Simulation summary

Crystal; Symmetry; System; Method; Vibrational heat capacity at 298 K from PBEsol harmonic phonon calculations [J/(mol K)]
K2AgAsSe4; I-42m; element: Ag; PBEsol, harmonic, at constant volume; 192.0